{"compound": "Sr2ZrNbO6", "space_group": "P4/mmm", "method": "SevenNet-l3i5 (machine-learned potential)", "conventional cell volume [Å³]": 142.2, "number of atoms in the cell": 10}
{"compound": "stage-2 lithiated graphite (LiC12)", "method": "rev-vdW-DF2", "conventional cell volume (13 atoms) [Å³]": 110.8}
{"compound": "CoNiAl2", "space_group": "P4/mmm", "method": "EAM (force field)", "conventional cell volume [Å³]": 46.08, "number of formula units Z": 1}
{"compound": "Hf2TlC MAX phase", "method": "DFT (r2SCAN)", "conventional cell volume [Å³]": 142.0, "number of atoms in the cell": 8}
{"compound": "Sn3S4Te2", "space_group": "P3m1", "method": "PBE+D3", "conventional cell volume [Å³]": 236.5, "number of atoms in the cell": 9, "volume per atom [Å³]": 26.28}
{"compound": "Mn4Fe3Ga2", "space_group": "P-1", "method": "DFT (r2SCAN)", "conventional cell volume [Å³]": 240.5, "number of formula units Z": 2}
{"compound": "ordered YSc0.5Al0.5N2", "space_group": "C2/m", "method": "DFT (LDA)", "conventional cell volume [Å³]": 188.3, "number of atoms in the cell": 16, "volume per atom [Å³]": 11.77}
{"compound": "Ga2Al4N5As", "space_group": "P3m1", "method": "DFT (PBEsol)", "conventional cell volume [Å³]": 146.9, "number of atoms in the cell": 12, "volume per atom [Å³]": 12.24}
{"compound": "tungsten phosphide", "space_group": "I41md", "method": "DFT (PBEsol)", "conventional cell volume (8 atoms) [Å³]": 114.5, "volume per atom [Å³]": 14.31}
{"compound": "In2Ga3AlAs6", "space_group": "Cm", "method": "DFT (PBEsol)", "conventional cell volume [Å³]": 587.9, "number of atoms in the cell": 24}
{"compound": "GaAl3As4", "space_group": "Cc", "method": "SevenNet-l3i5 (machine-learned potential)", "conventional cell volume [Å³]": 758.2, "number of formula units Z": 4, "volume per atom [Å³]": 23.69}
{"compound": "Ba3NaMg4", "space_group": "P4/mmm", "method": "PET-MAD-S 1.6 (machine-learned potential)", "conventional cell volume [Å³]": 309.3, "number of atoms in the cell": 8}
{"compound": "Sc3Zr2Co", "space_group": "P63/mmc", "method": "DFT (PBE)", "conventional cell volume [Å³]": 251.3, "number of atoms in the cell": 12}
{"compound": "Ag2Cu3", "space_group": "C2/m", "method": "DFT (r2SCAN)", "conventional cell volume (10 atoms) [Å³]": 138.5}
{"compound": "boron phosphide", "space_group": "R-3m", "method": "DFT (PBE)", "conventional cell volume (hexagonal axes) [Å³]": 141.8, "number of formula units Z": 6}
{"compound": "Ga2GeTe4", "space_group": "P1", "method": "r2SCAN+rVV10", "conventional cell volume [Å³]": 669.1, "number of atoms in the cell": 21}
{"compound": "La2Ir2O7", "space_group": "Fd-3m", "method": "DFT (r2SCAN)", "conventional cell volume [Å³]": 1156, "number of formula units Z": 8}
{"compound": "Y2In3AlN6", "space_group": "Amm2", "method": "PET-MAD-S 1.6 (machine-learned potential)", "conventional cell volume [Å³]": 305.9, "number of formula units Z": 2}
{"compound": "Tl2FeCrF7", "space_group": "Imma", "method": "PBE+U", "conventional cell volume [Å³]": 730.4, "number of atoms in the cell": 44}
{"compound": "Na2Al2Sb2O7", "space_group": "P-3", "method": "DFT (PBE)", "conventional cell volume [Å³]": 203.2, "number of formula units Z": 1}
{"compound": "potassium dimolybdate", "space_group": "P-1", "method": "HSE06+D3", "conventional cell volume [Å³]": 340.8, "number of atoms in the cell": 22}
{"compound": "C10H8BrNO3", "space_group": "P21", "method": "r2SCAN+rVV10", "conventional cell volume [Å³]": 472.0, "number of atoms in the cell": 46}
{"compound": "Mg2NiSn", "space_group": "Fm-3m", "method": "r2SCAN+rVV10", "conventional cell volume (16 atoms) [Å³]": 283.5}
{"compound": "TlCuO", "space_group": "Cmcm", "method": "DFT (PBE)", "remark": "doubtful: it relaxed to a cell whose proportions differ from the given one's by over 8%", "conventional cell volume [Å³]": 249.4, "number of formula units Z": 4}
{"compound": "InGa2AlTe4", "space_group": "P3m1", "method": "PET-OMat-S+D3(BJ) (machine-learned potential)", "conventional cell volume [Å³]": 499.5, "number of formula units Z": 2, "volume per atom [Å³]": 31.22}
{"compound": "ZrRuFeSn", "space_group": "P-43m", "method": "hybrid DFT (HSE06)", "conventional cell volume (Z = 4) [Å³]": 250.7}
{"compound": "Fe2Pt3Ni2", "space_group": "Cm", "method": "EAM (force field)", "conventional cell volume [Å³]": 172.7, "number of formula units Z": 2, "volume per atom [Å³]": 12.33}
{"compound": "HgAl2SnBr4", "space_group": "C2/m", "method": "DFT (PBEsol)", "conventional cell volume [Å³]": 481.7, "number of formula units Z": 2}
{"compound": "BaTi2TlO6", "space_group": "Cm", "method": "DFT (r2SCAN)", "conventional cell volume [Å³]": 315.8, "number of atoms in the cell": 20, "volume per atom [Å³]": 15.79}
{"compound": "PrAlGe2", "space_group": "P-3m1", "method": "DFT (r2SCAN)", "conventional cell volume (8 atoms) [Å³]": 179.8, "volume per atom [Å³]": 22.48}
{"compound": "Rb4CeU3Te8", "space_group": "R-3m", "method": "r2SCAN+rVV10", "conventional cell volume (hexagonal axes, Z = 3) [Å³]": 1879, "volume per atom [Å³]": 39.15}
{"compound": "ordered Cs3OBr0.5I0.5", "space_group": "P4/mmm", "method": "PBE+D3(BJ)", "conventional cell volume (10 atoms) [Å³]": 404.7}